First-principles data

- BiMg4Pd6Sb (#12): r2SCAN meta-GGA mean distance from Sb to its 8 nearest neighbours 2.762 Å, mean distance from Bi to its 8 nearest neighbours 2.882 Å